Within DFT-r2SCAN, BaCoAgP [P4/nmm] is found to have an orbital-resolved DOS at E_F for Ba 5d (eV⁻¹ per Ba atom) of 0.63, an orbital-resolved DOS at E_F for Co 3d (eV⁻¹ per Co atom) of 0.68, an orbital-resolved DOS at E_F for Ag 4d (eV⁻¹ per Ag atom) of 0.028 and an orbital-resolved DOS at E_F for P 3p (eV⁻¹ per P atom) of 0.31.
CoGe2MnY [F222] was studied in DFT-HSE06 (remark: doubtful: the cell isn't fully relaxed), where its V/N equals 17.7 Å3/atom.
InO6Ra2Sb [Fm-3m] was studied in DFT-r2SCAN, where its average Bader charge of Ra equals 1.62 e, its average Bader charge of In equals 2.01 e, its average Bader charge of Sb equals 3.02 e and its average Bader charge of O equals -1.38 e.
Within DFT-r2SCAN, MoSi2-type Al2Fe is found to have a stiffness matrix element C11 of 228 GPa, a stiffness matrix element C12 of 47.2 GPa, a stiffness matrix element C13 of 90.9 GPa, a stiffness matrix element C33 of 227 GPa, a stiffness matrix element C44 of 180 GPa and a stiffness matrix element C66 of 145 GPa.
Within r2SCAN with spin–orbit coupling, valence-band holes in rhombohedral arsenic (remark: The undoped crystal's own electrons and holes change the coefficient by 10 μV/K or more up to 10²⁰ per cm³ at 300 K, up to 10²¹ at 600 K and up to 10²¹ at 900 K, and the second set's often at heavier doping and lower temperature too. Those values hang on the overlap, and on giving electrons and holes the same relaxation time. r2SCAN can close a real gap. HSE06 gives these bands no gap) is found to have a Seebeck coefficient at 300 K and a carrier concentration of 1e+18 cm⁻³ of 12 uV/K, a Seebeck coefficient at 300 K and a carrier concentration of 1e+19 cm⁻³ of 12 uV/K, a Seebeck coefficient at 300 K and a carrier concentration of 1e+20 cm⁻³ of 12 uV/K and a Seebeck coefficient at 300 K and a carrier concentration of 1e+21 cm⁻³ of 10 uV/K.
MoNi [Cmcm] was studied in DFT-r2SCAN, where its unscreened free-electron (Drude) plasma energy equals 5.70 eV, its minimum Drude plasma frequency over polarization directions equals 3.85 eV, its lowest bulk plasmon energy equals 15.55 eV, its solar absorptivity of the opaque material equals 34 %, its light transmittance τ_v of a 10 nm layer equals 10 % and its spectral width of the hyperbolic regime equals 0.00 eV.
Within r2SCAN+rVV10, BiSb3Te4Y8 [R-3m] is found to have a ρλ product along the least favorable axis of 21.2 ×10⁻¹⁶ Ω m².
The (010) surface of ZnTaO4 [P-1] was studied in band alignment in G0W0 (on r2SCAN's bands), where its ionisation energy of the most stable surface (G₀W₀) equals 7.90 eV and its EA (G0W0, most stable surface) equals 3.01 eV.
BaO6SW [P3] was studied in rMS-RPBEl, where its computed smallest direct gap equals 3.338 eV.
Within HSE06 with spin–orbit coupling, valence-band holes in ordered AgIn0.5Ga0.5Te2 [I-4] is found to have a Seebeck coefficient at 600 K and a carrier concentration of 1e+18 cm⁻³ of 540 uV/K, a Seebeck coefficient at 600 K and a carrier concentration of 1e+19 cm⁻³ of 345 uV/K, a Seebeck coefficient at 600 K and a carrier concentration of 1e+20 cm⁻³ of 170 uV/K and a Seebeck coefficient at 600 K and a carrier concentration of 1e+21 cm⁻³ of 58 uV/K.
Within DFT-r2SCAN, chromium diphosphide (CrP2) [C2/m] is found to have a computed band gap of 0.00 eV.
A native Sb interstitial (Sb(i)) in alpha-silver antimony sulfide [C2/c] was studied in DFT-HSE06 (remark: further charges may be stable), where its (+/-) transition level above the valence band equals 0.99 eV and its (+/-) transition level below the conduction band equals 1.13 eV.
Within DFT-r2SCAN, Ge2Pd7Y [I4/mmm] is found to have a plasma frequency ω_p of 3.99 eV, an rms electron group velocity at E_F of 6.13 ×10⁵ m/s, a product of electrical resistivity ρ and carrier mean free path λ of 20.4 ×10⁻¹⁶ Ω m², a smallest intraband plasma frequency of 3.82 eV, a max. plasma freq. of 4.08 eV and a ρλ product along the best axis of 19.9 ×10⁻¹⁶ Ω m².
CaLaNi2Si4 [Amm2] was studied in DFT-r2SCAN, where its stiffness matrix element C11 equals 211 GPa, its stiffness matrix element C12 equals 47.3 GPa, its stiffness matrix element C13 equals 84.5 GPa, its stiffness matrix element C22 equals 168 GPa, its stiffness matrix element C23 equals 73.5 GPa and its stiffness matrix element C33 equals 183 GPa.
Within an estimate of Ce³⁺'s light (r2SCAN+U ΔSCF and a learned potential's force constants), As3Ca5ClO12 [P63] is found to have an estimated Ce³⁺ Stokes shift of 0.45 eV and an estimated PL linewidth of each Ce(III) doublet component at T = 300 K of 266 meV.
Within DFT-r2SCAN, Cu2ZnSnSe3S [Cm] (remark: may be too low, without LO-TO splitting) is found to have a maximum phonon frequency of 314 cm-1.
Within DFT-HSE06, a Ti atom occupying an Al lattice site (TiAl) in andalusite (Al2O5Si) (crystallographic site 4e, x/a = 0, y/b = 0, z/c = 0.24) is found to have a (+/0) donor level above the valence band of 3.50 eV, a (+/0) donor level below the conduction band of 3.32 eV, a (0/-) acceptor level above the valence band of 5.88 eV and a (0/-) acceptor level below the conduction band of 0.95 eV.
Within DFT-r2SCAN, Mg2Mo3O8 [P63mc] is found to have a density of 5.42 g/cc, a ΔE vs. competing phases of -57 meV per atom and a cohesive energy E_c of 5.74 eV atom⁻¹.
F6FeSn2 [P21/c] was studied in DFT-HSE06, where its largest absolute integrated magnetization in any Fe atomic sphere equals 3.48 μ_B.
Y4InS2 [Cmcm] was studied in r2SCAN+rVV10, where its plasma frequency ω_p equals 2.56 eV, its rms electron group velocity at E_F equals 3.23 ×10⁵ m/s, its product of electrical resistivity ρ and carrier mean free path λ equals 25.5 ×10⁻¹⁶ Ω m², its smallest intraband plasma frequency equals 1.72 eV, its max. plasma freq. equals 3.19 eV and its ρλ product along the best axis equals 17.0 ×10⁻¹⁶ Ω m².
MnGaF5·2H2O [Imma] was studied in r2SCAN+U, where its shear modulus equals 30.3 GPa, its elastic modulus equals 78.1 GPa, its negative ratio of transverse to axial strain equals 0.29, its density equals 3.18 g/cc, its modulus of hydrostatic compression equals 58.3 GPa and its elastic anisotropy (universal index) equals 0.51.
the cubic ErAuSn (110)/cubic NaBr (110) interface, fit 2 was studied in r2SCAN+rVV10, where its work of separation equals 0.645 J m-2, its minimum atom–atom distance between film and substrate equals 2.72 Å and its interface dipole potential step ΔV equals 1.10 eV.
Within PET-OMAD-S (machine-learned potential), ordered Hf0.5Zr1.5C [P-3m1] is found to have a bulk elastic modulus of 112 GPa.
ordered Ta0.4Nb0.6 [Fmmm] was studied in DFT-r2SCAN, where its reflectance dip wavelength equals 570 nm and its reflectance at the dip minimum equals 47 %.
CoGa2O6Te [C2/c] was studied in r2SCAN+U, where its m_h at 4° to [001] equals 4.5 m0, its hole mass 4° off the bc-plane normal equals 7.4 m0 and its b-axis hole effective mass equals 17 m0.
tetragonal MgF2 (110) deposited on orthorhombic Ca3GeO (011), fit 4 was studied in r2SCAN+rVV10 with HSE06 band edges, where its VBM of the film relative to the substrate equals -7.61 eV and its CBM of the film relative to the substrate equals 1.41 eV.
ordered Sr0.75Ca1.25As [C2] (applied [010]–[001] shear of +3.38%) was studied in DFT-PBEsol, where its lowest ω_opt(Γ) (< 0 if imaginary) equals 34.73 cm-1.
an Al2Fe5Si(100) slab [I4/mmm] was studied in DFT-r2SCAN, where its surface energy σ equals 1.87 J m-2.
Within DFT-r2SCAN, HfLu2N3 [P-3m1] is found to have a lowest ω_opt(Γ) (< 0 if imaginary) of 100.3 cm-1.
Pr3Sb5Ti [P63/mcm] was studied in DFT-r2SCAN, where its plasma frequency along the a axis equals 2.1 eV and its ħω_p,c equals 4.7 eV.
Within DFT-r2SCAN, the neutral O vacancy (VO) in O9P2Se2 [Cc] (Wyckoff 4a, (x, y, z) = (0.49, 0.11, 0.38), O-rich chemical potentials) is found to have a defect formation energy (no ionic relaxation) of 2.06 eV and a total moment difference (final − initial) of 0.0 μ_B.
Within DFT-HSE06, HI2K [I4/mcm] is found to have a Debye temperature (elastic) of 119.5 K.